| Formula | Space group | Method | Result |
|---|---|---|---|
| Na2CaS3 | P-1 | r2SCAN meta-GGA | EFG Vzz (Ca) -1.42 ×10²¹ V/m²; calcium electric field gradient (EFG) asymmetry parameter 0.65; size of the Ca NMR quadrupolar coupling CQ 1.40 MHz; highest Ca NQR frequency 0.287 MHz |
| BrSe₃TeW | P1̄ | r2SCAN+rVV10 | EFG Vzz (W) -8.65 ×10²¹ V/m²; tungsten electric field gradient (EFG) asymmetry parameter 0.94; EFG Vzz (Te) 74.5 ×10²¹ V/m²; tellurium electric field gradient (EFG) asymmetry parameter 0.02; EFG Vzz (Br) 32.7 ×10²¹ V/m²; bromine electric field gradient (EFG) asymmetry parameter 0.20 |
| ScNiBN | P4/nmm | r2SCAN meta-GGA | EFG Vzz (N) -2.06 ×10²¹ V/m²; nitrogen electric field gradient (EFG) asymmetry parameter 0.00; size of the N NMR quadrupolar coupling CQ 1.02 MHz; highest N NQR frequency 0.765 MHz |
| Co₅Fe | C2/m | r2SCAN meta-GGA | EFG Vzz (Fe) 1.01 ×10²¹ V/m²; iron electric field gradient (EFG) asymmetry parameter 0.15 |
| C₁₄H₁₅N₅O | P1̄ | r2SCAN+rVV10 | EFG Vzz (O) -14.9 ×10²¹ V/m²; oxygen electric field gradient (EFG) asymmetry parameter 0.28; size of the O NMR quadrupolar coupling CQ 9.23 MHz; highest O NQR frequency 2.73 MHz |
| NiPtRuV | Pmmm | r2SCAN meta-GGA | EFG Vzz (V) -0.76 ×10²¹ V/m²; vanadium electric field gradient (EFG) asymmetry parameter 0.51; size of the V NMR quadrupolar coupling CQ 0.951 MHz; highest V NQR frequency 0.198 MHz; EFG Vzz (Ni) 1.91 ×10²¹ V/m²; nickel electric field gradient (EFG) asymmetry parameter 0.65 |
| FeTa₁₄W | Cmmm | r2SCAN meta-GGA | EFG Vzz (W) 16.1 ×10²¹ V/m²; tungsten electric field gradient (EFG) asymmetry parameter 0.48; EFG Vzz (Fe) 0.53 ×10²¹ V/m²; iron electric field gradient (EFG) asymmetry parameter 0.46 |
| GaGe₂LaPd | I4̄m2 | r2SCAN meta-GGA | EFG Vzz (Ge) -9.04 ×10²¹ V/m²; germanium electric field gradient (EFG) asymmetry parameter 0.25; size of the Ge NMR quadrupolar coupling CQ 42.8 MHz; highest Ge NQR frequency 7.10 MHz |